First-principles data

compound, symmetry, method, effective mass of electrons [mₑ]
monoclinic Na₂Rh₂ZrO₆, C2/m, r2SCAN, 2.10
Mg2YSbO6, R-3, HSE06, 0.42
Ca3InN3, Cmcm, r2SCAN, 0.27
monoclinic Tl₃Tm₂YS₆, C2/m, r2SCAN+rVV10, 0.89
monoclinic Cu₃AsSe₂S₂, C2, HSE06+SOC, 0.38
monoclinic Rb₃Ac₂UTe₆, C2/m, r2SCAN+rVV10, 0.49
cubic Ca₃LaBi₃, P2₁3, r2SCAN+rVV10, 2.30
Mg2ZnHgTe4, Aem2, PBEsol, 0.11